Simulation summary

Within r²SCAN+rVV10, monoclinic Sb2SiS5 in P2_1/c is found to have a density of 3.49 g/cm³, an energy above competing phases of 56 meV/atom and a cohesive energy of 3.65 eV/atom.
Within r²SCAN+rVV10, orthorhombic HgNbSe3 in Cmcm is found to have a density of 7.86 g/cm³, an energy above competing phases of 130 meV/atom, a cohesive energy of 3.70 eV/atom and a states at Fermi level of 0.41 per eV per atom.